DFT results

At the r²SCAN+rVV10 level, the (01-12) facet of NdAgCl4 (space group P3, trigonal) shows a specific surface energy of 0.47 J/m2.